{"formula": "BiRhTe", "sg": "P2_1/c, #14", "xc": "DFT-r2SCAN", "shortest Rh–Te bond length [Å]": 2.64, "shortest Bi–Rh bond length [Å]": 2.71}
{"formula": "SrB5O7F3", "sg": "Cmc2_1, #36", "xc": "DFT-r2SCAN", "shortest B–O bond length [Å]": 1.36, "shortest B–F bond length [Å]": 1.42, "shortest Sr–F bond length [Å]": 2.43}
{"formula": "Ca2Au5Si2", "sg": "P4/mmm, #123", "xc": "DFT-r2SCAN", "first-neighbor distance r(Si–Si) [Å]": 2.40, "shortest Au–Si bond length [Å]": 2.49, "first-neighbor distance r(Au–Au) [Å]": 3.05, "shortest Ca–Au bond length [Å]": 3.05}
{"formula": "Cs3KMn2Br9", "sg": "P-3m1, #164", "xc": "r2SCAN+U+rVV10", "shortest Mn–Br bond length [Å]": 2.55, "shortest K–Br bond length [Å]": 3.03, "shortest Cs–Br bond length [Å]": 3.79}
{"formula": "In2NpBr4Cl2", "sg": "C2/m", "xc": "r2SCAN+U", "shortest Np–Cl bond length [Å]": 2.58, "shortest Np–Br bond length [Å]": 2.79, "shortest In–Cl bond length [Å]": 3.17}
{"formula": "NaAgRhCl6", "sg": "P-31c, #163", "xc": "DFT-r2SCAN", "shortest Rh–Cl bond length [Å]": 2.34, "shortest Na–Cl bond length [Å]": 2.69, "shortest Ag–Cl bond length [Å]": 2.70}
{"formula": "HgP2", "sg": "R3m, #160", "xc": "r2SCAN+rVV10", "first-neighbor distance r(P–P) [Å]": 2.25, "first-neighbor distance r(Hg–Hg) [Å]": 3.26}
{"formula": "MgNbMn4", "sg": "F-43m, #216", "xc": "DFT-r2SCAN", "first-neighbor distance r(Mn–Mn) [Å]": 2.48, "shortest Mg–Mn bond length [Å]": 2.92, "shortest Nb–Mn bond length [Å]": 2.92}
{"formula": "InNb(PO4)2(SO4)", "sg": "Cc, #9", "xc": "DFT-r2SCAN", "shortest S–O bond length [Å]": 1.45, "shortest P–O bond length [Å]": 1.49, "shortest Nb–O bond length [Å]": 1.90, "shortest In–O bond length [Å]": 2.08}
{"formula": "BiMnRhO6", "sg": "P4_2nm, #102", "xc": "r2SCAN+U", "shortest Mn–O bond length [Å]": 1.92, "shortest Rh–O bond length [Å]": 1.99, "shortest Bi–O bond length [Å]": 2.11}
{"formula": "Fr5TlF6", "sg": "C2/m, #12", "xc": "DFT-r2SCAN", "shortest Tl–F bond length [Å]": 2.86, "shortest Fr–F bond length [Å]": 3.00}
{"formula": "CdNi4O8", "sg": "R-3m, #166", "xc": "r2SCAN+U", "shortest Ni–O bond length [Å]": 1.87, "shortest Cd–O bond length [Å]": 2.31}
{"formula": "C17H18O3", "sg": "Cc, #9", "xc": "r2SCAN+rVV10", "shortest H–O bond length [Å]": 0.98, "shortest C–H bond length [Å]": 1.08, "first-neighbor distance r(C–C) [Å]": 1.39, "shortest C–O bond length [Å]": 1.42}
{"formula": "Sb2AsS4Cl", "sg": "C2/m, #12", "xc": "r2SCAN+rVV10", "shortest As–S bond length [Å]": 2.46, "shortest Sb–S bond length [Å]": 2.46, "shortest As–Cl bond length [Å]": 2.73}
{"formula": "K4Cu4OCl10", "sg": "C2/c, #15", "xc": "DFT-r2SCAN", "shortest Cu–O bond length [Å]": 1.92, "shortest Cu–Cl bond length [Å]": 2.24, "shortest K–Cl bond length [Å]": 3.07}
{"formula": "Fe2Ni3Rh", "sg": "Cmmm, #65", "xc": "DFT-r2SCAN", "first-neighbor distance r(Ni–Ni) [Å]": 2.52, "shortest Fe–Ni bond length [Å]": 2.53, "shortest Fe–Rh bond length [Å]": 2.54}
{"formula": "CuTeSCl", "sg": "P21/c", "xc": "r2SCAN+rVV10", "shortest Cu–S bond length [Å]": 2.24, "shortest Cu–Cl bond length [Å]": 2.30, "shortest Te–S bond length [Å]": 2.40}
{"formula": "CsLaCoCl6", "sg": "C2", "xc": "r2SCAN+U+rVV10", "shortest Co–Cl bond length [Å]": 2.47, "shortest La–Cl bond length [Å]": 2.78, "shortest Cs–Cl bond length [Å]": 3.42}
{"formula": "Ba4Ir6O19", "sg": "I23, #197", "xc": "DFT-r2SCAN", "shortest Ir–O bond length [Å]": 1.93, "shortest Ba–O bond length [Å]": 2.52}
{"formula": "HfTiCuZn", "sg": "F-43m, #216", "xc": "DFT-r2SCAN", "shortest Hf–Cu bond length [Å]": 2.76, "shortest Hf–Zn bond length [Å]": 2.76, "shortest Ti–Cu bond length [Å]": 2.76}
{"formula": "K3Sr2NpO6", "sg": "C2/m", "xc": "r2SCAN+U", "shortest Np–O bond length [Å]": 2.17, "shortest Sr–O bond length [Å]": 2.53, "shortest K–O bond length [Å]": 2.72}
{"formula": "Mg3Ru", "sg": "Pmmn", "xc": "DFT-r2SCAN", "shortest Mg–Ru bond length [Å]": 2.77, "first-neighbor distance r(Mg–Mg) [Å]": 2.83}
{"formula": "K3Sr(BO3)2", "sg": "P-3m1, #164", "xc": "DFT-r2SCAN", "shortest B–O bond length [Å]": 1.37, "shortest Sr–O bond length [Å]": 2.48, "shortest K–O bond length [Å]": 2.70}
{"formula": "MgTe2F10", "sg": "Ibam, #72", "xc": "r2SCAN+rVV10", "shortest Te–F bond length [Å]": 1.89, "shortest Mg–F bond length [Å]": 1.90}
{"formula": "CaPd2Sb", "sg": "Pnma", "xc": "DFT-r2SCAN", "shortest Pd–Sb bond length [Å]": 2.63, "shortest Ca–Pd bond length [Å]": 3.10}
{"formula": "K2AgPbCl5", "sg": "Cmc21", "xc": "r2SCAN+rVV10", "shortest Ag–Cl bond length [Å]": 2.48, "shortest Pb–Cl bond length [Å]": 2.83, "shortest K–Cl bond length [Å]": 3.10}
{"formula": "Y4Mg7Ge6", "sg": "C2/m, #12", "xc": "DFT-r2SCAN", "shortest Mg–Ge bond length [Å]": 2.59, "shortest Y–Ge bond length [Å]": 2.99}
{"formula": "CeRuH6", "sg": "R-3m, #166", "xc": "DFT-r2SCAN", "shortest Ru–H bond length [Å]": 1.67, "shortest Ce–H bond length [Å]": 2.44}
{"formula": "Ba2Sr3Si4", "sg": "P21/c", "xc": "DFT-r2SCAN", "first-neighbor distance r(Si–Si) [Å]": 2.35, "shortest Sr–Si bond length [Å]": 3.22, "shortest Ba–Si bond length [Å]": 3.41}
{"formula": "K4Tl3AuO8", "sg": "C2/m", "xc": "DFT-r2SCAN", "shortest Au–O bond length [Å]": 2.03, "shortest Tl–O bond length [Å]": 2.19, "shortest K–O bond length [Å]": 2.52}
{"formula": "MgGa2As2", "sg": "R-3m, #166", "xc": "DFT-r2SCAN", "first-neighbor distance r(Ga–Ga) [Å]": 2.45, "shortest Ga–As bond length [Å]": 2.50, "shortest Mg–As bond length [Å]": 2.83}
{"formula": "Lu2CoAl3", "sg": "P6_3/mmc, #194", "xc": "DFT-r2SCAN", "shortest Co–Al bond length [Å]": 2.62, "shortest Lu–Al bond length [Å]": 3.05}